First-principles data

Bi2Sb2SeTe5 [Cm] / LDA / unit cell volume (20 atoms) 619.4 Å³
ZnRuBa2O6 [Fm-3m] / r2SCAN (remark: not the ground state) / unit cell volume 525.1 Å³ / number of formula units Z 4
chalcopyrite SnZnP2 / PET-OMAD-S+D3(BJ) (machine-learned potential) / unit cell volume 345.8 Å³ / number of atoms in the cell 16 / volume per atom 21.61 Å³
SnZn2Hf3 [P4/mmm] / PET-OMat-S (machine-learned potential) / unit cell volume (Z = 1) 116.1 Å³
Pb3STe2 [P-3m1] / WC / unit cell volume 183.9 Å³ / number of atoms in the cell 6
Ca2Pd2Ga [C2/c] / r2SCAN+rVV10 / unit cell volume 420.4 Å³ / number of formula units Z 4 / volume per atom 21.02 Å³
PdCo15Mg16Ge16 [I-42m] / r2SCAN / unit cell volume 1479 Å³ / number of atoms in the cell 96 / volume per atom 15.41 Å³
Sn2La2S3OCl2 [Pm] / HSE06 / unit cell volume (Z = 1) 299.5 Å³
Sr4As3PF4 [Cm] / PET-MAD-S 1.6 (machine-learned potential) / unit cell volume (24 atoms) 491.8 Å³
MoRbF4 [Cmc21] / r2SCAN / unit cell volume 422.6 Å³ / number of formula units Z 4 / volume per atom 17.61 Å³
Ba4Ru3O10 [Cmce] / PBE+D3 / unit cell volume 999.6 Å³ / number of formula units Z 4
zincblende CdSe / vdW-DF2 / unit cell volume (8 atoms) 258.1 Å³
Be3ZnSe4 [P-43m] / r2SCAN / unit cell volume 148.3 Å³ / number of formula units Z 1
MoNbN [P3m1] / SevenNet-l3i5 (machine-learned potential) / unit cell volume (3 atoms) 39.14 Å³
Fe2P-type Pd2Ge / r2SCAN+D3 / unit cell volume (9 atoms) 133.0 Å³
CuSc2LiRb4P4 [Pmm2] / r2SCAN+rVV10 / unit cell volume 373.9 Å³ / number of atoms in the cell 12